First-principles data

Al2SiO5 (space group C2/c); GGA-PBE; unit-cell volume (Z = 4): 281.1 Å³
monoclinic C2 Pr2 Te1 (space group C2/c, #15); r²SCAN; unit-cell volume: 463.0 Å³; number of atoms in the cell: 20
cubic double perovskite Ba$_{2}$YMoO$_{6}$; r²SCAN; unit-cell volume: 592.4 Å³; number of formula units Z: 4
orthorhombic Al1 O6 Sb1 Si1 (space group Pnc2, #30); r2SCAN+rVV10; unit-cell volume (Z = 4): 328.7 Å³
Cd2HgS2Te (space group P3m1); GGA-PBE; unit-cell volume: 178.4 Å³; number of formula units Z: 1
ZrTi3Si4 (space group Pm); PET-OMat-S (machine-learned potential); unit-cell volume: 125.6 Å³; number of atoms in the cell: 8; volume per atom: 15.71 Å³
trigonal Ni1 Te2 V1 (space group P$\bar{3}$m1, #164); r²SCAN; unit-cell volume (Z = 1): 84.88 Å³
cubic Au1 Mg1 Pt1 Sc1 (space group F$\bar{4}$3m, #216); r2SCAN+SOC; unit-cell volume (16 atoms): 278.5 Å³
rhombohedral Al1 As1 In1 P1 (space group R3m, #160); revPBE; unit-cell volume (hexagonal axes): 304.3 Å³; number of atoms in the cell: 12
rhombohedral Al1 B3 P4 (space group R3m, #160); r2SCAN+SOC; unit-cell volume (hexagonal axes, Z = 3): 328.7 Å³
orthorhombic C1 Ge3 Pb1 Si3 (space group Pmm2, #25); GGA-PBEsol; unit-cell volume: 155.4 Å³; number of formula units Z: 1
rhombohedral aluminium monotelluride (AlTe) (space group R$\bar{3}$m, #166); rev-vdW-DF2; unit-cell volume (hexagonal axes, Z = 6): 377.8 Å³
3R-MoS2 (space group R3m); MACE-MPA-0+D3(BJ) (machine-learned potential); unit-cell volume (hexagonal axes): 157.6 Å³; number of formula units Z: 3
tetragonal Br2 Cl1 In2 K1 (space group I4/mmm, #139); HSE; unit-cell volume (12 atoms): 432.8 Å³
rhombohedral Ba2 Fe1 Mn1 O6 (space group R$\bar{3}$m, #166); PBE+U; unit-cell volume (hexagonal axes): 802.2 Å³; number of formula units Z: 6
monoclinic iridium dinitride (IrN$_{2}$) (space group P2$_{1}$/c, #14); r2SCAN+rVV10; unit-cell volume: 109.2 Å³; number of formula units Z: 4; volume per atom: 9.100 Å³
tetragonal Ag1 Au1 Ti1 (space group I4mm, #107); r²SCAN; unit-cell volume: 101.3 Å³; number of atoms in the cell: 6; volume per atom: 16.88 Å³
tetragonal Ga4 Mn3 Re1 Si4 (space group I4mm, #107); SOGGA11; unit-cell volume (24 atoms): 323.3 Å³
orthorhombic Nb1 Sb1 Ti2 (space group Ama2, #40); GGA-PBEsol; unit-cell volume (Z = 4): 277.9 Å³
rhombohedral Ga3 N7 Sc4 (space group R3m, #160); HSE12s; unit-cell volume (hexagonal axes): 435.1 Å³; number of formula units Z: 3
tetragonal Cd1 Se1 Te4 Zn4 (space group P4mm, #99); PET-MAD-S 1.6 (machine-learned potential); unit-cell volume: 281.8 Å³; number of formula units Z: 1
cubic B1 Ir3 Sm1 (space group Pm$\bar{3}$m, #221); GGA-PBEsol; unit-cell volume: 74.55 Å³; number of formula units Z: 1
tetragonal Ag1 Al1 Cu1 In1 Se4 (space group I$\bar{4}$, #82); HSE03; unit-cell volume: 397.8 Å³; number of atoms in the cell: 16
Tl2ZnSnSe4 (space group P42/mcm); r2SCAN+rVV10; unit-cell volume (Z = 2): 434.4 Å³
tetragonal Mg2 Pt4 Si3 Ta1 (space group P$\bar{4}$m2, #115); r2SCAN+SOC; unit-cell volume (10 atoms): 168.5 Å³; volume per atom: 16.85 Å³
orthorhombic Mo2 Nb1 Ru1 (space group Imm2, #44); r²SCAN; unit-cell volume (8 atoms): 125.5 Å³
tetragonal Al1 O8 Sn2 V1 (space group I$\bar{4}$, #82); GGA-PBE; unit-cell volume: 255.6 Å³; number of formula units Z: 2
orthorhombic bismuth orthotantalate (BiTaO$_{4}$) (space group Cmcm, #63); PET-MAD-S 1.6 (machine-learned potential); unit-cell volume (24 atoms): 422.3 Å³; volume per atom: 17.59 Å³
MoPd2Au2 (space group P-3m1); HSE; unit-cell volume: 80.05 Å³; number of formula units Z: 1
Hf3C2N (space group Immm); GGA-PBEsol; unit-cell volume (12 atoms): 143.1 Å³
monoclinic Cr2 Ni1 O8 Si2 (space group P2$_{1}$/c, #14); r2SCAN+U; unit-cell volume (26 atoms): 269.4 Å³
rhombohedral Ga2 In2 Se1 Te3 (space group R3m, #160); r²SCAN; unit-cell volume (hexagonal axes): 644.1 Å³; number of atoms in the cell: 24